Calculated properties

| compound | symmetry | method | result | expt. |
|---|---|---|---|---|
| Ni3CuZn4 | I4/mmm | r²SCAN | shear modulus 65.1 GPa; Young's modulus 172 GPa; Poisson ratio 0.32; density 8.84 g/cm³; hydrostatic bulk modulus 160 GPa; universal anisotropy index 1.8 | - |
| AlGa4Mn | I4/mcm | r²SCAN | shear modulus 33 GPa; Young's modulus 85 GPa | - |
| InZn5Ti6 | Immm | r²SCAN | shear modulus 64 GPa; Young's modulus 161 GPa | - |
| C20H14CdN16S2 | P-1 | r²SCAN+rVV10 | shear modulus 9.1 GPa; Young's modulus 23.5 GPa; Poisson ratio 0.29; density 1.91 g/cm³; hydrostatic bulk modulus 17.0 GPa; universal anisotropy index 3.5 | - |
| LuSr2S3 | P-3m1 | r²SCAN | shear modulus 45 GPa; Young's modulus 111 GPa | - |
| NbAcO4 | I4_1/a | r²SCAN | shear modulus 36 GPa; Young's modulus 98 GPa | - |
| Bi5La6Te | C2/m | r²SCAN+rVV10 | shear modulus 31.1 GPa; Young's modulus 78.4 GPa; Poisson ratio 0.26; density 7.73 g/cm³; hydrostatic bulk modulus 54.6 GPa; universal anisotropy index 1.8 | - |
| Sn8Sr | P-3m1 | r²SCAN+rVV10 | shear modulus 24 GPa; Young's modulus 60 GPa | - |
| C12H8CoN2O6 | C2/c | r²SCAN+rVV10 | shear modulus 10.7 GPa; Young's modulus 28.1 GPa; Poisson ratio 0.32; density 1.97 g/cm³; hydrostatic bulk modulus 21.7 GPa; universal anisotropy index 2.7 | - |
| Mg3In | R-3m | r²SCAN | shear modulus 19.8 GPa; Young's modulus 51.8 GPa; Poisson ratio 0.31; density 3.51 g/cm³; hydrostatic bulk modulus 44.9 GPa; universal anisotropy index 0.06 | - |
| Pt3Mo | Pmmn | r²SCAN | shear modulus 104 GPa; Young's modulus 279 GPa; Poisson ratio 0.34; density 18.6 g/cm³; hydrostatic bulk modulus 290 GPa; universal anisotropy index 0.63 | - |
| Sn2In3Ba | C2/m | r²SCAN | shear modulus 18.1 GPa; Young's modulus 46.5 GPa; Poisson ratio 0.29; density 6.39 g/cm³; hydrostatic bulk modulus 36.3 GPa; universal anisotropy index 0.33 | - |
| InHg | R-3m | r²SCAN | shear modulus 6.9 GPa; Young's modulus 19.5 GPa; Poisson ratio 0.41; density 10.2 g/cm³; hydrostatic bulk modulus 32.1 GPa; universal anisotropy index 7.6 | - |
| CrCeB4 | Pbam | r²SCAN | shear modulus 196 GPa; Young's modulus 442 GPa; Poisson ratio 0.13; density 6.35 g/cm³; hydrostatic bulk modulus 197 GPa; universal anisotropy index 0.18 | - |
| KCuC2 | P42/mmc | r²SCAN | shear modulus 15.9 GPa; Young's modulus 41.0 GPa; Poisson ratio 0.29; density 2.34 g/cm³; hydrostatic bulk modulus 15.9 GPa; universal anisotropy index 31 | - |
| Bi2AuLa | P4/nmm | r²SCAN | shear modulus 22 GPa; Young's modulus 60 GPa | - |
| AlMnZr | Amm2 | r²SCAN | shear modulus 83.0 GPa; Young's modulus 194 GPa; Poisson ratio 0.17; density 5.55 g/cm³; hydrostatic bulk modulus 97.6 GPa; universal anisotropy index 0.02 | - |
| Pt3PdCo | C2/m | r²SCAN | shear modulus 82.9 GPa; Young's modulus 222 GPa; Poisson ratio 0.34; density 17.1 g/cm³; hydrostatic bulk modulus 228 GPa; universal anisotropy index 0.57 | - |
| WMnSr2O6 | C2/m | r²SCAN+U | shear modulus 53.4 GPa; Young's modulus 142 GPa; Poisson ratio 0.33; density 6.53 g/cm³; hydrostatic bulk modulus 139 GPa; universal anisotropy index 0.60 | WMnSr2O6 (cubic, (NH4)3FeF6 type, Fm-3m): density 6.59 g/cm³ (calculated from lattice constant) |
| MoBaN3 | C2/m | r²SCAN | shear modulus 33.4 GPa; Young's modulus 90.8 GPa; Poisson ratio 0.36; density 5.45 g/cm³; hydrostatic bulk modulus 107 GPa; universal anisotropy index 1.4 | - |
| VTiLiO4 | Imma | r²SCAN+U+rVV10 | shear modulus 72 GPa; Young's modulus 183 GPa | - |
| BiGa4Sb3 | Pmn2_1 | r²SCAN | shear modulus 32 GPa; Young's modulus 79 GPa | - |
| GaIr5Ti4 | P4/mmm | r²SCAN | shear modulus 97.4 GPa; Young's modulus 258 GPa; Poisson ratio 0.32; density 13.8 g/cm³; hydrostatic bulk modulus 245 GPa; universal anisotropy index 0.26 | - |
| Ag5LaF8 | I-4m2 | r²SCAN | shear modulus 8.7 GPa; Young's modulus 25.2 GPa; Poisson ratio 0.44; density 6.45 g/cm³; hydrostatic bulk modulus 73.1 GPa; universal anisotropy index 1.9 | - |
| Nb4P2S21 | C2 | r²SCAN+rVV10 | shear modulus 9 GPa; Young's modulus 24 GPa | - |
| Ga2Ir3Th | P6/mmm | r²SCAN | shear modulus 105 GPa; Young's modulus 270 GPa | - |
| Sr5Li10Ge4SiO20 | C2 | r²SCAN | shear modulus 55 GPa; Young's modulus 137 GPa | - |
| Cu4AgSn | F-43m | r²SCAN | shear modulus 34.4 GPa; Young's modulus 94.4 GPa; Poisson ratio 0.37; density 9.38 g/cm³; hydrostatic bulk modulus 124 GPa; universal anisotropy index 0.17 | - |
| Cd3Gd2Ba4S10 | Cmc2_1 | r²SCAN+rVV10 | shear modulus 24.6 GPa; Young's modulus 63.6 GPa; Poisson ratio 0.30; density 5.07 g/cm³; hydrostatic bulk modulus 51.3 GPa; universal anisotropy index 0.36 | - |
| LaSb5O12 | R-3m | r²SCAN | shear modulus 61.5 GPa; Young's modulus 152 GPa; Poisson ratio 0.23; density 6.12 g/cm³; hydrostatic bulk modulus 90.6 GPa; universal anisotropy index 0.51 | - |
| BaSnF6 (barium hexafluorostannate) | Fm-3m | r²SCAN | shear modulus 14.6 GPa; Young's modulus 39.3 GPa; Poisson ratio 0.35; density 3.24 g/cm³; hydrostatic bulk modulus 43.3 GPa; universal anisotropy index 13 | - |
| KNiPO4 (potassium nickel phosphate) | Pna2_1 | r²SCAN+U | shear modulus 29.1 GPa; Young's modulus 74.9 GPa; Poisson ratio 0.29; density 3.26 g/cm³; hydrostatic bulk modulus 58.8 GPa; universal anisotropy index 0.29 | - |